DFT results

1. Y4NiAl3 (P4/mmm): r²SCAN ρ × λ (worst axis) 46.3 ×10⁻¹⁶ Ω m²
2. tetragonal Ir₄Fe₅ (I4/mmm, #139): r²SCAN calculated E_gap 0.00 eV
3. triclinic InZn₃AgS₅ (P1, #1), In-on-Zn antisite defect (In_Zn), 1a (0.0, 0.19, 0.59), allowed μi giving the lowest defect ΔHf: r2SCAN with HSE06 band edges formation energy (EF = Eg/2) -0.01 eV
4. orthorhombic Ni₁₂LaB₆ (Cmc2₁, #36): PBE0 formation energy -0.34 eV per atom